Task: estimate the r2SCAN meta-GGA result for orthorhombic SrCo<sub>2</sub>Ge<sub>2</sub>O<sub>7</sub> in Cmcm.
Answer: formation energy -1.87 eV/atom